{"formula": "Ti₂Sn₃S₇Se₃", "sg": "P3m1", "case": "-1.5% axial strain in the [112̄0] direction", "xc": "rVV10", "remark": "doubtful: the gap is so narrow that the bands may be crossed or inverted", "calculated electronic band gap [eV]": 0.10}
{"formula": "PdPbI₆", "sg": "R3̄m", "xc": "HSE06", "calculated electronic band gap [eV]": 0.00}
{"formula": "iridium disulfide (IrS₂)", "sg": "Pnma", "case": "at the r²SCAN equilibrium geometry", "xc": "DD-RSH-CAM with spin-orbit coupling", "calculated electronic band gap [eV]": 0.96, "experiment": "optical gap = 0.9 eV (298 K)"}
{"formula": "LiYUS₄", "sg": "Imma", "xc": "HSE06", "calculated electronic band gap [eV]": 2.22}
{"formula": "cesium hydrosulfide (CsSH)", "sg": "I4/m", "xc": "r2SCAN+rVV10", "calculated electronic band gap [eV]": 3.81}
{"formula": "silica (SiO₂)", "sg": "I4̄2d", "xc": "HSE06", "calculated electronic band gap [eV]": 7.72, "experiment": "SiO2 (quartz, P3121): band gap = 9.0 eV (approximate)"}
{"formula": "pyrite-type zinc disulfide", "xc": "PBE+D3", "calculated electronic band gap [eV]": 1.40, "experiment": "band gap = 2.7 eV"}
{"formula": "Sc3NiGa3Ge2", "sg": "P-62m", "case": "(10-10) surface, 17.2 Å film", "xc": "HSEsol", "calculated electronic band gap [eV]": 0.00}
{"formula": "RbKLi₂Se₂", "sg": "P4mm", "case": "in the unit cell of RbKLi₂S₂", "xc": "PBEsol+D3", "calculated electronic band gap [eV]": 2.71}
{"formula": "CsK2AgS2", "sg": "Pnnm", "xc": "r2SCAN+rVV10", "calculated electronic band gap [eV]": 2.70}
{"formula": "Cs2TlRhBr6", "sg": "Fm-3m", "xc": "r2SCAN+rVV10", "calculated electronic band gap [eV]": 1.59}
{"formula": "Pt5GaP", "sg": "P4/mmm", "case": "-1.5% uniaxial strain along [110]", "xc": "r2SCAN", "calculated electronic band gap [eV]": 0.00}